| Crystal | Symmetry | System | Functional | Result |
|---|---|---|---|---|
| Ga2Al4P3As3 | Pm | -0.5% biaxial strain in the (001) plane | DFT (r2SCAN) | lattice constant a 6.786 angstrom; b-axis lattice constant 3.918 angstrom; lattice parameter c 9.670 angstrom; crystallographic density D$_{x}$ 3.649 g/cm^3; ⟨d$_{NN}$⟩ 2.383 angstrom; minimum first-shell distance around Al 2.363 angstrom |
| Ga$_{5}$SnSr$_{2}$ | Cmcm | - | DFT (r2SCAN) | average net Bader charge per Sr atom 1.36 e; average net Bader charge per Ga atom -0.36 e; average net Bader charge per Sn atom -0.93 e |